Calculated properties

Within MACE-MPA-0 (machine-learned potential), CoCuAl4 (R-3m, #166) is found to have a unit cell volume (hexagonal axes, Z = 3) of 279.3 Å³.

Within DFT-PBEsol, Zr5Mn3 (P4/mmm, #123) is found to have a unit cell volume (Z = 1) of 136.6 Å³ and a volume per atom of 17.07 Å³.

Within DFT-PBE, GeSi3 (C2, #5) is found to have a unit cell volume of 307.0 Å³, a number of formula units Z of 4 and a volume per atom of 19.19 Å³.

A15 V3Ir was studied in rev-vdW-DF2, where its unit cell volume (8 atoms) equals 107.5 Å³.

Ta2V3Al (R-3m, #166) was studied in DFT-r2SCAN, where its unit cell volume (hexagonal axes) equals 270.9 Å³, its number of formula units Z equals 3 and its volume per atom equals 15.05 Å³.

Within r2SCAN+rVV10, Ba3Au4Se4F2 (I-42m) is found to have a unit cell volume of 633.6 Å³ and a number of formula units Z of 2.

Within HISS, Zr6C4NO (C2/m) is found to have a unit cell volume of 300.6 Å³ and a number of formula units Z of 2.

Within DFT (LDA), BaIn2Bi (Cmcm, #63) is found to have a unit cell volume of 484.0 Å³, a number of formula units Z of 4 and a volume per atom of 30.25 Å³.